{"compound": "Sc4 Zn1", "space_group": "I4/mmm", "method": "GGA-PBEsol", "volume of the unit cell (10 atoms) [Å³]": 215.7}
{"compound": "CaC2-type LaC2", "method": "GGA-PBEsol", "unit-cell volume [Å³]": 98.88, "number of atoms in the cell": 6}
{"compound": "Cu1 Ru4 Zr5", "space_group": "P4/mmm", "method": "PET-OMAD-S (machine-learned potential)", "volume of the unit cell [Å³]": 168.8, "number of formula units Z": 1, "volume per atom [Å³]": 16.88}
{"compound": "Hf2Pt3Al", "space_group": "R-3m", "method": "GGA-PBEsol", "volume of the unit cell (hexagonal axes, Z = 3) [Å³]": 298.2}
{"compound": "NaRhO2", "space_group": "R-3m", "method": "SevenNet-l3i5 (machine-learned potential)", "unit cell volume (hexagonal axes, 12 atoms) [Å³]": 161.3, "volume per atom [Å³]": 13.44}
{"compound": "F1 H1 Mg1 O11 Si4 V2", "space_group": "P1", "method": "r2SCAN+U", "unit-cell volume [Å³]": 232.6, "number of atoms in the cell": 20}
{"compound": "Ge2 Pb1 Si1", "space_group": "P3m1", "method": "GGA-PBEsol", "volume of the unit cell [Å³]": 104.2, "number of atoms in the cell": 4}
{"compound": "AgAl6", "space_group": "C2/m", "method": "EAM (force field)", "volume of the conventional unit cell (14 atoms) [Å³]": 233.0}
{"compound": "Al2 O6 Sn1 Sr1", "space_group": "R32", "method": "GGA-PBE", "volume of the unit cell (hexagonal axes) [Å³]": 323.1, "number of atoms in the cell": 30}
{"compound": "Ga3 Ge2 Pt1 Sc2 Y1", "space_group": "Amm2", "method": "GGA-PBEsol", "unit cell volume (Z = 2) [Å³]": 321.3}
{"compound": "C2 Ga1 Mo3", "space_group": "P-6m2", "method": "r²SCAN", "unit cell volume (6 atoms) [Å³]": 72.54, "volume per atom [Å³]": 12.09}
{"compound": "ordered In0.2Ga0.8As0.8P0.2", "space_group": "I-4", "method": "GFN1-xTB (tight binding)", "unit cell volume (20 atoms) [Å³]": 477.5, "volume per atom [Å³]": 23.87}
{"compound": "Ag2CoF5", "space_group": "C2/c", "method": "PBE+U", "unit cell volume [Å³]": 455.4, "number of formula units Z": 4}
{"compound": "wurtzite ZnTe", "space_group": "P63mc", "method": "HSEsol", "unit cell volume (Z = 2) [Å³]": 111.9}
{"compound": "Ga2 In1 P3", "space_group": "P3m1", "method": "GFN1-xTB (tight binding)", "cell volume [Å³]": 140.7, "number of atoms in the cell": 6}
{"compound": "Pb4Te3S", "space_group": "Pm-3m", "method": "GGA-PBE", "volume of the conventional unit cell (8 atoms) [Å³]": 268.8}